DFT results

* B20 osmium monosilicide, (100) face, outermost layer Os, subsurface Si, from the bulk band edges: DFT (r2SCAN) surface ionisation energy 4.90 eV
* PbLa2Cl8 in C2/m: r²SCAN+rVV10 volume 25.2 Å³ per atom
* KLiB2Br8 in R-3: r²SCAN+rVV10 Vzz at the K nucleus 0.083 ×10²¹ V/m², potassium electric field gradient (EFG) asymmetry parameter 0.00, K quadrupolar coupling constant CQ (absolute value) 0.121 MHz, highest K NQR frequency 0.060 MHz, Vzz at the Li nucleus -0.01 ×10²¹ V/m², lithium electric field gradient (EFG) asymmetry parameter 0.00
* zinc-blende aluminum arsenide, interstitial Mn diffusion, charge state +2, unpaired electrons: 5: RPA+ on HSE06's orbitals barrier to long-range migration in 3D 0.95 eV
* In0.5Ga0.5P–In0.0625Al0.6875Ga0.25P heterointerface, strained to GaAs (001): HSE06+SOC conduction band lineup (second layer measured from the first layer) -0.295 eV, valence band lineup (first layer measured from the second layer) 0.238 eV, computed Eg(first layer) 1.94 eV, computed Eg(second layer) 1.88 eV
* langasite-type La3Ga5HfO14: DFT (r2SCAN) high-frequency edge of the phonon DOS 757 1/cm, phonon band center 342 1/cm, Debye temp. (from avg. phonon frequency) 656 K, largest gap in the vibrational density of states (VDOS) 18 1/cm, zero-point energy 63.6 meV atom⁻¹, specific isochoric heat capacity cv at T = 298 K 0.380 J g⁻¹ K⁻¹
* AuAg2Sn in C2/m: SOGGA volume 17.9 Å³ per atom
* HfZr2Rh intermetallic in No. 63: DFT (r2SCAN) (remark: metallic, and in good metals electrons carry most of the heat) Pugh's ductility index (B/G) 2.97, longitudinal speed of sound 4.18 km/s, vt 2.01 km/s, average sound velocity 2.26 km/s, θD 246 K, minimum lattice thermal conductivity 0.61 W m⁻¹ K⁻¹